r2SCAN+rVV10 gives SnGeO3 (space group R-3, No. 148) a field gradient Vzz (Sn) of -24.1 ×10²¹ V/m², a field gradient's asymmetry (Sn) of 0.00, a field gradient Vzz (Ge) of 1.63 ×10²¹ V/m², a field gradient's asymmetry (Ge) of 0.00, a quadrupole coupling size (Ge) of 7.71 MHz and a highest NQR line (Ge) of 1.28 MHz. r2SCAN gives UAu2Al2 (space group P4/nmm) a formation energy of -0.53 eV/atom.